CdO in F-43m | PBEsol | unit cell volume (Z = 4): 130.6 Å³
Ni$_2$O(OH)$_3$ in C2/m, No. 12 | r²SCAN | unit cell volume: 283.0 Å³ | number of formula units Z: 4
Ta$_2$Ni$_3$S$_8$ in Pbam, No. 55 | r²SCAN | unit-cell volume: 491.7 Å³ | number of atoms in the cell: 26
Ca2ZrTaO6 in Fm-3m | SevenNet-l3i5 (machine-learned potential) | cell volume V: 548.1 Å³ | number of formula units Z: 4
ordered Ga$_{0.5}$Al$_{0.5}$P in R3m, No. 160 | GFN1-xTB (tight binding) | unit cell volume (hexagonal axes): 262.9 Å³ | number of atoms in the cell: 12 | volume per atom: 21.91 Å³
NaSbS$_2$ in C2/m, No. 12 | optB88-vdW | unit cell volume (8 atoms): 183.7 Å³
LuTb4Co2As in I4/mcm | PBE | conventional cell volume (32 atoms): 725.1 Å³
MgZr2Si2 in P4/mbm | r²SCAN | cell volume V (Z = 2): 182.5 Å³
Sn$_3$SiSe$_8$ in P$\bar{3}$m1, No. 164 | PBE+D3(BJ) | volume of the unit cell: 291.6 Å³ | number of formula units Z: 1
Ca$_3$La$_2$Au$_4$ in P2$_1$/c, No. 14 | r²SCAN | cell volume V (18 atoms): 484.4 Å³ | volume per atom: 26.91 Å³
chalcopyrite CuGaS$_2$ | BLYP | cell volume V (Z = 4): 326.1 Å³
ordered MgGeP$_{0.5}$Sb$_{1.5}$ in C2, No. 5 | r²SCAN | conventional cell volume (16 atoms): 459.9 Å³ | volume per atom: 28.74 Å³